DFT results

When TiIn3 in I4/mmm, #139 is calculated with r2SCAN, from the Fermi surface, the mean plasma frequency is 3.98 eV.